Task: estimate the HSE06+BSE result for 2H-NiBaO₃ (P6₃/mmc, No. 194) (biaxial ε∥ = +1.5%, (10-10) plane).
Answer: energy of the lowest optically active exciton 2.699 eV